1. La<sub>6</sub>AgAu<sub>5</sub> [No. 71]: r2SCAN resistivity times mean free path along worst axis 15.1 ×10⁻¹⁶ Ω m²